DFT results

At the r2SCAN level, CaNiSn (space group Pnma) shows a position of the reflectivity dip of 620 nm and a reflectance at the local minimum of the reflection spectrum of 39 %.